Computed values

According to r2SCAN with HSE06 band edges, a Ga substitutional on Ti in Ag2TiF6 in #136 (in the growth regime where the defect forms most readily) (remark: further charges may be stable) has a defect formation energy of the 0 charge state for EF at the valence band edge of -0.06 eV and a defect formation energy of the -1 charge state for EF at the valence band edge of 1.71 eV.

At the r2SCAN with HSE06 band edges level, Mg on La's site in SrLa2S2F4 in I4/mmm (in the growth that favours it most) (remark: further charges may be stable) shows a defect formation energy of the -1 charge state for EF at the valence band edge of 2.92 eV.

At the r2SCAN with HSE06 band edges level, B on Sn's site in antifluorite Mg2Sn in Fm-3m (in the growth that favours it most) shows a defect formation energy of the 0 charge state for EF at the valence band edge of 1.75 eV and a defect formation energy of the -1 charge state for EF at the valence band edge of 1.77 eV.

According to r2SCAN with HSE06 band edges, a La substitutional on Hg in Ag4HgGe2S7 in #9 (in the growth regime where the defect forms most readily) has a defect formation energy of the +1 charge state for EF at the valence band edge of 0.07 eV and a defect formation energy of the -1 charge state for EF at the valence band edge of 2.97 eV.

According to r2SCAN with HSE06 band edges, a substitutional Mo dopant in Si (in the growth regime where the defect forms most readily) (remark: further charges may be stable) has a defect formation energy of the +2 charge state for EF at the valence band edge of 4.95 eV, a defect formation energy of the +1 charge state for EF at the valence band edge of 4.54 eV, a defect formation energy of the 0 charge state for EF at the valence band edge of 4.23 eV, a defect formation energy of the -1 charge state for EF at the valence band edge of 5.36 eV and a defect formation energy of the -2 charge state for EF at the valence band edge of 6.91 eV.

According to r2SCAN with HSE06 band edges, a Sr monovacancy in SrSi6N8 in #44 (in the growth regime where the defect forms most readily) has a defect formation energy of the -2 charge state for EF at the valence band edge of 8.47 eV.

According to r2SCAN with HSE06 band edges, a Nd substitutional on Mg in MgS in #160 (3a (0, 0, 0.22), allowed μi giving the lowest defect ΔHf) (remark: further charges may be stable) has a defect formation energy of the +1 charge state for EF at the valence band edge of -1.84 eV and a defect formation energy of the -1 charge state for EF at the valence band edge of 6.83 eV.

According to r2SCAN with HSE06 band edges, a Li interstitial defect in PdF4 in #43 (at the chemical potentials of the host's decomposition phases) (remark: further charges may be stable) has a defect formation energy of the +1 charge state for EF at the valence band edge of -1.13 eV.

At the r2SCAN+rVV10 with HSE06 band edges level, a S substitutional on Se in Si2Se in #63 (in the growth regime where the defect forms most readily) shows a defect formation energy of the 0 charge state for EF at the valence band edge of 0.17 eV.

According to r2SCAN+rVV10 with HSE06 band edges, a K substitutional on Cs in anti-CdCl2-type Cs2O (in the growth regime where the defect forms most readily) has a defect formation energy of the 0 charge state for EF at the valence band edge of 0.23 eV, a defect formation energy of the -1 charge state for EF at the valence band edge of 2.50 eV and a defect formation energy of the -2 charge state for EF at the valence band edge of 5.55 eV.

According to r2SCAN with HSE06 band edges, a Sb substitutional on Sn in ilmenite MgSnO3 (in the growth regime where the defect forms most readily) (remark: further charges may be stable) has a defect formation energy of the +1 charge state for EF at the valence band edge of -3.20 eV and a defect formation energy of the -1 charge state for EF at the valence band edge of 5.63 eV.

At the r2SCAN with HSE06 band edges level, a F substitutional on O in NaBaP3O9 in #19 (4a (0.01, 0.06, 0.93), allowed μi giving the lowest defect ΔHf) shows a defect formation energy of the +1 charge state for EF at the valence band edge of -2.84 eV, a defect formation energy of the 0 charge state for EF at the valence band edge of 2.46 eV and a defect formation energy of the -1 charge state for EF at the valence band edge of 6.37 eV.

According to r2SCAN with HSE06 band edges, Sn on Ga's site in BaGa2Si2O8 in C2/c (site 8f at 0.08 0.12 0.53, in the growth that favours it most) (remark: further charges may be stable) has a defect formation energy of the +1 charge state for EF at the valence band edge of -2.39 eV, a defect formation energy of the 0 charge state for EF at the valence band edge of 1.81 eV and a defect formation energy of the -1 charge state for EF at the valence band edge of 5.96 eV.

According to r2SCAN+rVV10 with HSE06 band edges, a Zn substitutional on In in AgMg2InTe4 in #121 (in the growth regime where the defect forms most readily) has a defect formation energy of the 0 charge state for EF at the valence band edge of 1.20 eV and a defect formation energy of the -1 charge state for EF at the valence band edge of 1.35 eV.

At the r2SCAN with HSE06 band edges level, an O self-interstitial in matlockite-type NdOCl (in the growth regime where the defect forms most readily) shows a defect formation energy of the +2 charge state for EF at the valence band edge of 1.24 eV, a defect formation energy of the +1 charge state for EF at the valence band edge of 2.66 eV, a defect formation energy of the 0 charge state for EF at the valence band edge of 2.63 eV, a defect formation energy of the -1 charge state for EF at the valence band edge of 5.80 eV and a defect formation energy of the -2 charge state for EF at the valence band edge of 9.18 eV.

According to r2SCAN+rVV10 with HSE06 band edges, a Sn substitutional on In in In2Se2S in #12 (most favourable growth environment for this defect, position 4i, (x, y, z) = (0.12, 0, 0.44)) (remark: The perfect crystal gains by a distortion that a defect or a carrier set off in another calculation, so it is probably unstable at 0 K, and these numbers are for the undistorted form) has a defect formation energy of the +1 charge state for EF at the valence band edge of -0.91 eV and a defect formation energy of the -1 charge state for EF at the valence band edge of 2.01 eV.